r2SCAN+rVV10 gives tetragonal SnIr$_{2}$O$_{7}$ [P4$_{2}$/mmc, tetragonal] a conventional cell volume of 260.8 Å³ and a number of atoms in the cell of 20.

PBEsol+D3(BJ) gives tetragonal InGa$_{2}$AlP$_{4}$ [P-42m, tetragonal] a conventional cell volume of 166.6 Å³, a number of formula units Z of 1 and a volume per atom of 20.82 Å³.

r2SCAN+U gives monoclinic Ca$_{2}$MnScO$_{6}$ [P2$_{1}$/c, monoclinic] a conventional cell volume (Z = 2) of 227.6 Å³.

DFT (r2SCAN) predicts that InGa5 [P4/mmm] has a conventional cell volume of 115.6 Å³ and a number of atoms in the cell of 6.

hybrid DFT (HSE06) predicts that orthorhombic LiScC [Pnma, orthorhombic] has a conventional cell volume (Z = 4) of 135.4 Å³.

DFT (r2SCAN) predicts that orthorhombic NbMo$_{2}$VSi$_{4}$ [Pmm2, orthorhombic] has a conventional cell volume (Z = 1) of 117.4 Å³ and a volume per atom of 14.68 Å³.

DFT (PBE) predicts that Ta3GeC [I4/mcm] has a conventional cell volume (Z = 4) of 308.0 Å³.

DFT (PBEsol) gives tetragonal ordered MgMnSi$_{0.75}$Ge$_{0.25}$ [I4mm, tetragonal] (remark: not the ground state) a conventional cell volume (24 atoms) of 365.9 Å³ and a volume per atom of 15.25 Å³.

DFT (r2SCAN) gives cubic Cs$_{5}$K$_{24}$ [I-43m, cubic] a conventional cell volume (58 atoms) of 4882 Å³.

vdW-DF-cx predicts that Zr2PSe2 [P63mc] has a conventional cell volume (10 atoms) of 219.4 Å³ and a volume per atom of 21.94 Å³.

DFT (r2SCAN) gives cubic ZrV$_{2}$O$_{7}$ [Pa-3, cubic] a conventional cell volume of 708.4 Å³ and a number of formula units Z of 4.

DFT (PBEsol) gives monoclinic MgZnSn$_{2}$P$_{4}$O$_{16}$ [C2/m, monoclinic] a conventional cell volume of 554.8 Å³ and a number of formula units Z of 2.